Pb<sub>3</sub>Se<sub>2</sub>I<sub>2</sub> (C2/m) was studied in PET-MAD-S 1.6 (machine-learned potential), where its VRH shear modulus G equals 8.10 GPa, its modulus of elasticity (Hill average) equals 20.73 GPa, its highest Gamma-point phonon wavenumber of the calculated cell equals 142.6 cm-1, its ν (Hill average) equals 0.279, its polycrystalline longitudinal sound velocity equals 2.019 km s⁻¹ and its S-wave velocity of the polycrystalline material equals 1.117 km s⁻¹.
CaCuAl (P-6m2) was studied in PET-OMat-S (machine-learned potential) (remark: doubtful: it relaxed to a cell whose proportions differ from the given one's by over 8%), where its VRH shear modulus G equals 23.32 GPa, its modulus of elasticity (Hill average) equals 60.47 GPa, its structural energy difference relative to the P-62m form equals 49.51 meV atom⁻¹, its ν (Hill average) equals 0.296, its polycrystalline longitudinal sound velocity equals 4.847 km s⁻¹ and its S-wave velocity of the polycrystalline material equals 2.608 km s⁻¹.
MgHg<sub>5</sub>S<sub>2</sub>Te<sub>4</sub> (P3m1) was studied in PBEsol, where its VRH shear modulus G equals 13.12 GPa, its modulus of elasticity (Hill average) equals 35.81 GPa, its c<sub>11</sub> equals 66.12 GPa, its c<sub>12</sub> equals 34.51 GPa, its c<sub>13</sub> equals 30.47 GPa and its c<sub>33</sub> equals 73.10 GPa.
Within PET-OMat-S (machine-learned potential), CoNiInSb (Pmn2<sub>1</sub>) is found to have a VRH shear modulus G of 42.74 GPa, a modulus of elasticity (Hill average) of 113.8 GPa, a highest Gamma-point phonon wavenumber of the calculated cell of 245.0 cm-1, a ν (Hill average) of 0.331, a polycrystalline longitudinal sound velocity of 4.466 km s⁻¹ and a S-wave velocity of the polycrystalline material of 2.244 km s⁻¹.